First-principles data

Calculations on the (010) face of LaCuO3 in No. 57 (d_slab = 12.6 Å) with vdW-DF-C09 yield an E_vac − E_VBM of 4.71 eV. Calculations on KInO2 in No. 160 (using the KScO2 cell parameters) with DFT-HSE06 yield a computed minimum direct band gap of 4.120 eV. Calculations on CeBrCl2 in P21/m with r²SCAN+U yield a magnetic polarization J of 0.10 T. With DFT-r2SCAN, we obtain for MnNi14Ge in No. 123 a number of electrons in occupied 4p states per Ge atom of 3.2 and a mean energy of the filled germanium 4p states measured from the Fermi level of -5.05 eV. Calculations on Nb2VB6 in R-3m with DFT-r2SCAN yield a magnetization M of 0.00 μB per atom. Calculations on AgCdCO3H in P-6m2 with HSE06@PBE yield a computed minimum direct band gap of 3.893 eV. With DFT-HSE06, we obtain for In2VSe4 in No. 164 a computed band gap of 0.92 eV. With DFT-r2SCAN, we obtain for HfSnMoO6 in No. 102 an energy above hull (E_hull) of 97 meV per atom, a cohesive energy of 6.08 eV per atom, a theoretical density of 7.47 g/cm³ and a DFT+SOC formation energy of -2.492 eV per atom. Calculations on Zr11Co4In9 in Cmmm with DFT-r2SCAN yield a magnetization M of 0.00 μB per atom. With DFT-HSE06, we obtain for CsRe(CN)3 in No. 225 a maximum absolute local magnetic moment on Re (atomic-sphere integration) of 0.69 μ_B. Calculations on SrSc4Cu5 in No. 123 with DFT-r2SCAN yield an incompressibility of 77 GPa. With DFT-r2SCAN, we obtain for the (112) face of BaGa4 in No. 139 (terminated by Ga over BaGa2) an electron work function of 3.50 eV.